Computed values

FrRb11(OCN)11(SeCN) (P1) by r²SCANh → total spin moment per formula unit 0.00 μB
europium manganite (EuMnO₃) (Pnma, no. 62) by GGA-PBE → total spin moment per formula unit 3.0 μB
Ni₃Pt₇B (Cmcm, no. 63) by r²SCAN → total spin moment per formula unit 4.33 μB
Sr₃InNiO₆ (R-3c, no. 167) by PBE+U → total spin moment per formula unit 1.00 μB
Cu2GeO3 (Cc) by r²SCAN → total spin moment per formula unit 0.00 μB
LiMnWCl₆ (P312, no. 149) by r²SCAN+U (remark: the magnetic order is undecided) → total spin moment per formula unit 0.00 μB
NiB4 (R-3m) by r²SCAN → total spin moment per formula unit 0.00 μB
KNaMgTe₂ (P-1, no. 2) by GGA-PBE → total spin moment per formula unit 0.00 μB
TlOsO3 (R-3) by r²SCAN+rVV10 → total spin moment per formula unit 0.00 μB
La3AgSiSe7 (P63) by r²SCAN+rVV10 → total spin moment per formula unit 0.00 μB
Ba₃Ni₂O₅ (Immm, no. 71) by GGA-PBEsol (remark: other calculations of this phase find no net moment) → total spin moment per formula unit 0.65 μB
K₂WCl₄F₂ (C2/m, no. 12) by r²SCAN+U+rVV10 → total spin moment per formula unit 0.00 μB
CaMnF₆ (P312, no. 149) by r²SCAN+SOC (remark: another spin order may be lower) → total spin moment per formula unit 3.00 μB
Li4BN2I (I41/amd) by r²SCAN → total spin moment per formula unit 0.00 μB
(COS)(CO2)5 (Pc) by r²SCAN+rVV10 → total spin moment per formula unit 0.00 μB
RbMnF₆ (P-1, no. 2) by r²SCAN → total spin moment per formula unit 0.00 μB